MACE-MPA-0+D3(BJ) (machine-learned potential) gives Zr2TiS3Se3 (P3m1) a volume of the unit cell (Z = 1) of 198.6 Å³ and a volume per atom of 22.07 Å³.
r2SCAN+rVV10 gives Bi2Cu2HgS5 (R3m) a volume of the unit cell (hexagonal axes) of 667.8 Å³, a number of atoms in the cell of 30 and a volume per atom of 22.26 Å³.
r²SCAN predicts that RbErZnSe3 (Cmcm) has a volume of the unit cell of 682.8 Å³, a number of formula units Z of 4 and a volume per atom of 28.45 Å³.
r²SCAN predicts that AgSn4 (P4/nbm) has a volume of the unit cell (10 atoms) of 259.0 Å³.
PBE+U gives β-CsCoO2 a volume of the unit cell of 641.3 Å³, a number of atoms in the cell of 32 and a volume per atom of 20.04 Å³.
r2SCAN-L predicts that In4TeS3 (Fmm2) has a volume of the unit cell of 902.5 Å³, a number of atoms in the cell of 32 and a volume per atom of 28.20 Å³.
MACE-MPA-0 (machine-learned potential) predicts that diaspore (AlHO2) has a volume of the unit cell (16 atoms) of 121.8 Å³.
SevenNet-0 (machine-learned potential) predicts that ZnCd2Al3Bi3Se3 (Cm) has a volume of the unit cell of 731.8 Å³ and a number of atoms in the cell of 24.
GGA-PBEsol predicts that Ca4ZnPb2 (R-3m) has a volume of the unit cell (hexagonal axes, Z = 3) of 639.0 Å³ and a volume per atom of 30.43 Å³.
r2SCAN+rVV10 gives Tl3RhPa2Se6 (C2/m) a volume of the unit cell (24 atoms) of 608.4 Å³.
r²SCAN gives InCrO3 (R3c) a volume of the unit cell (hexagonal axes) of 329.1 Å³ and a number of formula units Z of 6.
GGA-PBEsol gives In2AsSb (P-4m2) a volume of the unit cell (4 atoms) of 125.5 Å³.